Simulation summary

tetragonal SrMoO₄, (001) biaxial strain, ε = +1.5%
functional: HSE06+BSE
lowest direct exciton binding energy: 1.777 eV
E_opt (first bright exciton): 3.813 eV
index of refraction at 589 nm (excitons included): 2.014
measured: unstrained SrMoO4 (I41/a): refractive index 1.91 (at 589 nm)

WMnAl₂ (P4mm)
functional: r²SCAN
spectral reflectance R(λ) at 450 nm: 56 %
spectral reflectance R(λ) at 550 nm: 54 %
spectral reflectance R(λ) at 633 nm: 54 %
spectral reflectance R(λ) at 650 nm: 54 %

Ca4Ru6O19 (I23), double counting: following, bands: r2scan, kelvin: 600
functional: r2SCAN+DMFT at 600 K, paramagnetic, with an assumed rate for phonons
electrical resistivity at 600 K from dynamical mean-field theory: 447 uOhm cm

Y₃Ga₅O₁₂ (Ia-3d)
functional: r2SCAN0
static k value: 11.6
measured: static permittivity 11.56 (microwave dielectric ceramic)

Ca₂CuAg (Amm2)
functional: RPA on RPBE's orbitals, for r2SCAN's lowest face
γ_RPA: 0.62 J m-2

I4/mmm TiAl3(001) on F-43m YNiBi(110)
functional: r2SCAN+rVV10 with HSE06 band edges
remark: this method failed a lab check: a barrier's change between two metals on one substrate
electron Schottky barrier: 0.23 eV
hole Schottky barrier: -0.01 eV

Hf₂ZrTiS₈ (P3m1)
functional: rVV10
computed maximum gap around the Fermi energy: 0.403 eV
computed energy gap between occupied and unoccupied states: 0.403 eV

Ti3S2Se4 (P3m1)
functional: rVV10
volume: 21.6 Å3/atom

NaAgPbF₆ (P4₂nm)
functional: HSE
computed bandgap: 2.04 eV

BiGaV₂S₆ (P2₁/m)
functional: r2SCAN+rVV10
electric field gradient Vzz at Bi: -26.3 ×10²¹ V/m²
η of the EFG at Bi: 0.97
Bi quadrupolar coupling magnitude: 269 MHz
position of the highest-frequency peak in the bismuth NQR spectrum: 41.2 MHz
electric field gradient Vzz at Ga: 3.71 ×10²¹ V/m²
η of the EFG at Ga: 0.98

NbRu₄Mo (C2/m)
functional: DFT-LDA
average DOS within approximately ±0.2 eV of the Fermi level: 1.230 states/eV per atom

Hf₂MnAl (P4/mmm)
functional: r²SCAN
ρλ product along the least favorable axis: 36.5 ×10⁻¹⁶ Ω m²